First-principles data

formula & space group & theory & result \\
\hline
Li$_{10}$Au$_{3}$Zn$_{4}$GaAl$_{2}$As$_{10}$ & C222, No. 21 & HSE06 hybrid DFT & unit cell volume (Z = 2) 1069 Å³ \\
RuMoSi$_{4}$C$_{6}$ & P3m1, No. 156 & r2SCAN meta-GGA & unit cell volume 132.6 Å³; number of atoms in the cell 12 \\
Cd$_{4}$AlVO$_{8}$ & P2/m, No. 10 & SevenNet-l3i5 (machine-learned potential) & volume of the unit cell (Z = 1) 168.4 Å³ \\
FeGaO$_{2}$(OH)$_{2}$ & Pm, No. 6 & r²SCAN+rVV10 & cell volume 64.32 Å³; number of atoms in the cell 8 \\